First-principles data

* molybdenite (molybdenum disulfide) (P6_3/mmc), Ni at an interstitial site (Ni(i)): HSE06 (remark: further charges may be stable) zero-phonon line for electron capture in charge state +1 0.97 eV, Franck-Condon shift d_FC for capture of an electron by a center of charge +1 0.16 eV, mean energy of the phonons coupled to electron capture by a center of charge +1 38 meV, lower bound on the Huang–Rhys factor S for electron capture in charge state +1 4.3, classical NMP barrier (e⁻ capture, initial charge state +1) 0.99 eV, peak emission energy E_em for electron capture at charge +1 (if radiative) 0.80 eV
* Ca2BiF (P2_1/c), F vacancy defect (v(F)): r2SCAN+rVV10 with HSE06 band edges zero-phonon line for electron capture in charge state +1 1.05 eV, Franck-Condon shift d_FC for capture of an electron by a center of charge +1 0.44 eV, mean energy of the phonons coupled to electron capture by a center of charge +1 24 meV, lower bound on the Huang–Rhys factor S for electron capture in charge state +1 18.4, classical NMP barrier (e⁻ capture, initial charge state +1) 0.21 eV, peak emission energy E_em for electron capture at charge +1 (if radiative) 0.61 eV
* Cs2Ni3S4 (P6_3/mmc), Cl substitutional on S (Cl(S)), 4e (0, 0, 0.15): r2SCAN+rVV10 with HSE06 band edges (remark: further charges may be stable) zero-phonon line for electron capture in charge state +1 1.33 eV, Franck-Condon shift d_FC for capture of an electron by a center of charge +1 0.37 eV, mean energy of the phonons coupled to electron capture by a center of charge +1 26 meV, lower bound on the Huang–Rhys factor S for electron capture in charge state +1 14.6, classical NMP barrier (e⁻ capture, initial charge state +1) 0.61 eV, peak emission energy E_em for electron capture at charge +1 (if radiative) 0.95 eV
* YB3O6 (Ibam), O vacancy, site 16k at 0.15 0.4 0.15: r2SCAN with HSE06 band edges zero-phonon line for hole capture in charge state -1 5.99 eV, reorganisation energy λ for hole capture by a centre of charge -1 1.97 eV, mean energy of the phonons coupled to hole capture by a centre of charge -1 87 meV, classical barrier for nonradiative hole capture in charge state -1 2.04 eV, luminescence band maximum for radiative capture of a hole by the defect with charge -1 4.01 eV, emission FWHM at 300 K for hole capture in charge state -1 1.01 eV
* BiTeO4 (C2), Bi vacancy defect (v(Bi)), Wyckoff 4c, x = 0.23, y = 0.51, z = 0.1: r2SCAN with HSE06 band edges (remark: further charges may be stable) zero-phonon line for electron capture in charge state 0 2.19 eV, Franck-Condon shift d_FC for capture of an electron by a center of charge 0 2.04 eV, mean energy of the phonons coupled to electron capture by a center of charge 0 27 meV, lower bound on the Huang–Rhys factor S for electron capture in charge state 0 75.3, classical NMP barrier (e⁻ capture, initial charge state 0) 0.00 eV
* Ba4Nb2O9 (P6_3/m), interstitial O (O(i)): r2SCAN with HSE06 band edges (remark: further charges may be stable) zero-phonon line for electron capture in charge state 0 2.82 eV, Franck-Condon shift d_FC for capture of an electron by a center of charge 0 2.66 eV
* GaAl2N3 (Cm), Al vacancy defect (v(Al)), at (0.39, 0, 0.28), Wyckoff 2a: r2SCAN with HSE06 band edges zero-phonon line for electron capture in charge state -2 1.77 eV, Franck-Condon shift d_FC for capture of an electron by a center of charge -2 0.70 eV, mean energy of the phonons coupled to electron capture by a center of charge -2 82 meV, lower bound on the Huang–Rhys factor S for electron capture in charge state -2 8.5, classical NMP barrier (e⁻ capture, initial charge state -2) 0.41 eV, peak emission energy E_em for electron capture at charge -2 (if radiative) 1.07 eV
* low-temperature germanium disulfide (Fdd2), Sb substitutional on Ge (Sb(Ge)), 16b (0.12, 0.11, 0.27): r2SCAN+rVV10 with HSE06 band edges zero-phonon line for electron capture in charge state +1 1.83 eV, Franck-Condon shift d_FC for capture of an electron by a center of charge +1 0.70 eV, mean energy of the phonons coupled to electron capture by a center of charge +1 29 meV, classical NMP barrier (e⁻ capture, initial charge state +1) 0.45 eV, peak emission energy E_em for electron capture at charge +1 (if radiative) 1.13 eV, photoluminescence linewidth at 300 K for recombination of a conduction-band electron with the defect in charge state +1 0.47 eV
* GaP (gallium phosphide), O substitutional on P (O(P)): DD-RSH-CAM zero-phonon line for hole capture in charge state 0 1.33 eV
* Bi2W2O9 (Pbcn), W on Bi's site: r2SCAN with HSE06 band edges (remark: further charges may be stable) zero-phonon line for hole capture in charge state +2 2.66 eV, reorganisation energy λ for hole capture by a centre of charge +2 0.73 eV, mean energy of the phonons coupled to hole capture by a centre of charge +2 73 meV, classical barrier for nonradiative hole capture in charge state +2 1.27 eV, luminescence band maximum for radiative capture of a hole by the defect with charge +2 1.93 eV, emission FWHM at 300 K for hole capture in charge state +2 0.58 eV
* pyrite-type MgSe2 (Pa-3), I on Se's site: r2SCAN with HSE06 band edges zero-phonon line for hole capture in charge state -1 1.66 eV, reorganisation energy λ for hole capture by a centre of charge -1 0.52 eV, mean energy of the phonons coupled to hole capture by a centre of charge -1 21 meV, lower bound on the HR factor for hole capture at charge -1 24.3, classical barrier for nonradiative hole capture in charge state -1 0.63 eV, luminescence band maximum for radiative capture of a hole by the defect with charge -1 1.14 eV
* IrV3O9 (C2/c), antisite vanadium on the Ir sublattice: r2SCAN with HSE06 band edges (remark: further charges may be stable) zero-phonon line for electron capture in charge state +1 0.98 eV, Franck-Condon shift d_FC for capture of an electron by a center of charge +1 0.20 eV, mean energy of the phonons coupled to electron capture by a center of charge +1 77 meV, lower bound on the Huang–Rhys factor S for electron capture in charge state +1 2.5, classical NMP barrier (e⁻ capture, initial charge state +1) 0.79 eV, peak emission energy E_em for electron capture at charge +1 (if radiative) 0.78 eV
* Al7BN8 (Cm), antisite B on the Al sublattice (B(Al)), at (0.52, 0, 0.0), Wyckoff 2a: HSE06 zero-phonon line for electron capture in charge state +1 4.19 eV, Franck-Condon shift d_FC for capture of an electron by a center of charge +1 1.18 eV, mean energy of the phonons coupled to electron capture by a center of charge +1 78 meV, lower bound on the Huang–Rhys factor S for electron capture in charge state +1 15.1, classical NMP barrier (e⁻ capture, initial charge state +1) 1.93 eV, peak emission energy E_em for electron capture at charge +1 (if radiative) 3.02 eV
* Mg6SnO8 (Fm-3m), Sn on Mg's site: r2SCAN with HSE06 band edges (remark: further charges may be stable; The perfect crystal gains by a distortion that a defect or a carrier set off in another calculation, so it is probably unstable at 0 K, and these numbers are for the undistorted form) zero-phonon line for hole capture in charge state 0 3.84 eV, reorganisation energy λ for hole capture by a centre of charge 0 1.37 eV, mean energy of the phonons coupled to hole capture by a centre of charge 0 69 meV, lower bound on the HR factor for hole capture at charge 0 20.0, luminescence band maximum for radiative capture of a hole by the defect with charge 0 2.47 eV
* CdSe (cadmium selenide) (P6_3mc), Ni substitutional on Cd (Ni(Cd)), at (0, 0, 0), Wyckoff 2a: r2SCAN+rVV10 with HSE06 band edges zero-phonon line for electron capture in charge state +1 1.37 eV, Franck-Condon shift d_FC for capture of an electron by a center of charge +1 0.24 eV, mean energy of the phonons coupled to electron capture by a center of charge +1 20 meV, lower bound on the Huang–Rhys factor S for electron capture in charge state +1 12.2, classical NMP barrier (e⁻ capture, initial charge state +1) 1.33 eV, peak emission energy E_em for electron capture at charge +1 (if radiative) 1.13 eV
* 2H-WS2 (P63/mmc), H on S's site: DD-RSH-CAM zero-phonon line for hole capture in charge state -1 1.10 eV, reorganisation energy λ for hole capture by a centre of charge -1 0.19 eV, mean energy of the phonons coupled to hole capture by a centre of charge -1 78 meV, classical barrier for nonradiative hole capture in charge state -1 1.07 eV, luminescence band maximum for radiative capture of a hole by the defect with charge -1 0.90 eV, emission FWHM at 300 K for hole capture in charge state -1 0.30 eV
* Ba2SrTeO6 (R-3), interstitial O: r2SCAN with HSE06 band edges zero-phonon line for hole capture in charge state -2 3.15 eV, reorganisation energy λ for hole capture by a centre of charge -2 0.92 eV, mean energy of the phonons coupled to hole capture by a centre of charge -2 49 meV, lower bound on the HR factor for hole capture at charge -2 18.7, luminescence band maximum for radiative capture of a hole by the defect with charge -2 2.23 eV
* Li8Nb2O9 (P-1), Gd substitutional on Li (Gd(Li)), Wyckoff 2i, at 0.29 0.63 0.05 in direct coordinates: r2SCAN with HSE06 band edges (remark: further charges may be stable) zero-phonon line for hole capture in charge state +1 3.99 eV
* In2Ge2O7 (Fd-3m), In vacancy: r2SCAN with HSE06 band edges zero-phonon line for electron capture in charge state -2 1.59 eV, Franck-Condon shift d_FC for capture of an electron by a center of charge -2 1.23 eV, mean energy of the phonons coupled to electron capture by a center of charge -2 59 meV, lower bound on the Huang–Rhys factor S for electron capture in charge state -2 21.0, classical NMP barrier (e⁻ capture, initial charge state -2) 0.03 eV
* ordered In0.5Al0.5P (P-4m2), interstitial Al (Al(i)): HSE06 zero-phonon line for electron capture in charge state +3 1.23 eV, Franck-Condon shift d_FC for capture of an electron by a center of charge +3 0.07 eV, peak emission energy E_em for electron capture at charge +3 (if radiative) 1.16 eV, photoluminescence linewidth at 300 K for recombination of a conduction-band electron with the defect in charge state +3 0.14 eV
* alpha-silicon nitride (P31c), C substitutional on N (C(N)), at (0, 0, 0.29), Wyckoff 2a: r2SCAN with HSE06 band edges zero-phonon line for electron capture in charge state 0 3.41 eV, Franck-Condon shift d_FC for capture of an electron by a center of charge 0 0.82 eV, mean energy of the phonons coupled to electron capture by a center of charge 0 92 meV, lower bound on the Huang–Rhys factor S for electron capture in charge state 0 8.9, classical NMP barrier (e⁻ capture, initial charge state 0) 2.05 eV, peak emission energy E_em for electron capture at charge 0 (if radiative) 2.59 eV
* Y3BiO3 (C2/m), Zr substitutional on Y (Zr(Y)), Wyckoff 4i, at 0.13 0 0.9 in direct coordinates: r2SCAN with HSE06 band edges (remark: further charges may be stable) zero-phonon line for hole capture in charge state -3 0.36 eV, reorganisation energy λ for hole capture by a centre of charge -3 0.21 eV, mean energy of the phonons coupled to hole capture by a centre of charge -3 19 meV, classical barrier for nonradiative hole capture in charge state -3 0.02 eV
* Ge4Se3S (Pmn21), Se vacancy, site 4b at 0.25 0.27 0.95: r2SCAN with HSE06 band edges (remark: further charges may be stable; By its imaginary polar vibration the perfect crystal would distort at 0 K, and these numbers are for the undistorted form) zero-phonon line for electron capture in charge state +2 0.81 eV, Franck-Condon shift d_FC for capture of an electron by a center of charge +2 0.40 eV, mean energy of the phonons coupled to electron capture by a center of charge +2 11 meV, lower bound on the Huang–Rhys factor S for electron capture in charge state +2 38.1, classical NMP barrier (e⁻ capture, initial charge state +2) 0.10 eV, peak emission energy E_em for electron capture at charge +2 (if radiative) 0.41 eV
* quartz (silica) (P3_221), C substitutional on Si (C(Si)): HSE06 zero-phonon line for electron capture in charge state +1 7.04 eV, Franck-Condon shift d_FC for capture of an electron by a center of charge +1 3.05 eV, mean energy of the phonons coupled to electron capture by a center of charge +1 62 meV, lower bound on the Huang–Rhys factor S for electron capture in charge state +1 49.4, classical NMP barrier (e⁻ capture, initial charge state +1) 1.30 eV, peak emission energy E_em for electron capture at charge +1 (if radiative) 3.98 eV
* La3InO6 (Cmc2_1), interstitial O (O(i)): r2SCAN with HSE06 band edges zero-phonon line for hole capture in charge state -1 2.25 eV, reorganisation energy λ for hole capture by a centre of charge -1 1.90 eV
* Li2GeO3 (lithium metagermanate) (Cmc2_1), Sb substitutional on Ge (Sb(Ge)): r2SCAN with HSE06 band edges (remark: further charges may be stable) zero-phonon line for hole capture in charge state -1 3.49 eV, reorganisation energy λ for hole capture by a centre of charge -1 1.28 eV, mean energy of the phonons coupled to hole capture by a centre of charge -1 54 meV, lower bound on the HR factor for hole capture at charge -1 23.5, classical barrier for nonradiative hole capture in charge state -1 0.96 eV, luminescence band maximum for radiative capture of a hole by the defect with charge -1 2.21 eV
* Y3O4Br (Cmcm), Se substitutional on Br (Se(Br)): r2SCAN with HSE06 band edges zero-phonon line for electron capture in charge state 0 3.80 eV, Franck-Condon shift d_FC for capture of an electron by a center of charge 0 0.67 eV, mean energy of the phonons coupled to electron capture by a center of charge 0 51 meV, lower bound on the Huang–Rhys factor S for electron capture in charge state 0 13.3, classical NMP barrier (e⁻ capture, initial charge state 0) 3.62 eV, peak emission energy E_em for electron capture at charge 0 (if radiative) 3.12 eV
* ordered Mg0.25Cd0.75O (P-43m), O vacancy defect (v(O)): r2SCAN with HSE06 band edges (remark: further charges may be stable) zero-phonon line for hole capture in charge state 0 1.20 eV, reorganisation energy λ for hole capture by a centre of charge 0 0.42 eV, mean energy of the phonons coupled to hole capture by a centre of charge 0 30 meV, lower bound on the HR factor for hole capture at charge 0 14.2, classical barrier for nonradiative hole capture in charge state 0 0.36 eV, luminescence band maximum for radiative capture of a hole by the defect with charge 0 0.78 eV
* SrIn2S4 (Fddd), N on S's site, site 32h at 0.01 0.0 0.16: r2SCAN+rVV10 with HSE06 band edges zero-phonon line for electron capture in charge state 0 2.03 eV, Franck-Condon shift d_FC for capture of an electron by a center of charge 0 0.72 eV, mean energy of the phonons coupled to electron capture by a center of charge 0 22 meV, lower bound on the Huang–Rhys factor S for electron capture in charge state 0 32.5, classical NMP barrier (e⁻ capture, initial charge state 0) 0.60 eV, peak emission energy E_em for electron capture at charge 0 (if radiative) 1.31 eV
* beta-potassium carbonate, interstitial K (K(i)): r2SCAN with HSE06 band edges (remark: further charges may be stable) zero-phonon line for hole capture in charge state 0 4.83 eV, reorganisation energy λ for hole capture by a centre of charge 0 1.88 eV, mean energy of the phonons coupled to hole capture by a centre of charge 0 99 meV, luminescence band maximum for radiative capture of a hole by the defect with charge 0 2.95 eV, emission FWHM at 300 K for hole capture in charge state 0 1.04 eV
* Ag2Al2Te3S (C2), Te vacancy defect (v(Te)), at (0, 0.7, 0), Wyckoff 2a: r2SCAN+rVV10 with HSE06 band edges zero-phonon line for hole capture in charge state -1 1.38 eV, reorganisation energy λ for hole capture by a centre of charge -1 0.36 eV, luminescence band maximum for radiative capture of a hole by the defect with charge -1 1.02 eV, emission FWHM at 300 K for hole capture in charge state -1 0.33 eV
* MgSiP2 (magnesium silicon phosphide) (Pna2_1), Si vacancy defect (v(Si)): r2SCAN with HSE06 band edges (remark: further charges may be stable) zero-phonon line for electron capture in charge state +1 1.78 eV, Franck-Condon shift d_FC for capture of an electron by a center of charge +1 0.74 eV, peak emission energy E_em for electron capture at charge +1 (if radiative) 1.03 eV, photoluminescence linewidth at 300 K for recombination of a conduction-band electron with the defect in charge state +1 0.48 eV